With PBEsol, we obtain for cubic Hf3Sb (Pm-3m, no. 221) an electronic DOS in a window of about ±0.2 eV centered on the Fermi energy of 1.080 states/eV per atom, an average Fermi velocity of 3.409 10⁵ m/s, a direction-averaged ωp of 4.601 eV and an orientation-averaged ρλ product of 10.06 10⁻¹⁶ Ω m².
Calculations on orthorhombic NiAuLaCa (Amm2, no. 38) with LDA yield an electronic DOS in a window of about ±0.2 eV centered on the Fermi energy of 0.677 states/eV per atom and an average Fermi velocity of 4.040 10⁵ m/s.
Calculations on the (001) facet of monoclinic Ag2Ca4Sr (P2_1/m, no. 11) (8.2 Å thin film) with MS0 (remark: doubtful) yield an electronic DOS in a window of about ±0.2 eV centered on the Fermi energy of 0.667 states/eV per atom.
With MS1, we obtain for cubic CuV (Pm-3m, no. 221) (at the lattice parameters of VRu) an electronic DOS in a window of about ±0.2 eV centered on the Fermi energy of 0.731 states/eV per atom and an average Fermi velocity of 2.152 10⁵ m/s.